Simulation summary

With vdW-DF3-opt1, we obtain for tritin tetroxide (P21/c) a volume of the unit cell (Z = 2) of 229.2 Å³.
Calculations on TiIrAl (I4mm) with r²SCAN yield a volume of the unit cell of 89.17 Å³ and a number of formula units Z of 2.
Calculations on nitinol (I4/mmm) with r²SCAN yield a volume of the unit cell (32 atoms) of 428.8 Å³.
With r2SCAN+U, we obtain for garnet Y3Fe3Sc2O12 a volume of the unit cell of 1978 Å³ and a number of formula units Z of 8.
Calculations on NaInBr4 (I-4) with r²SCAN yield a volume of the unit cell (12 atoms) of 473.2 Å³.
With HSE06+D3, we obtain for AgPb2Br5 (C2/c) a volume of the unit cell of 904.6 Å³ and a number of formula units Z of 4.
With mBEEF, we obtain for RbBa2TaO5 (Immm) a volume of the unit cell (18 atoms) of 322.3 Å³ and a volume per atom of 17.91 Å³.
Calculations on Tl3NbSe4 (I-43m) with PET-MAD-S 1.6 (machine-learned potential) yield a volume of the unit cell (Z = 2) of 506.4 Å³.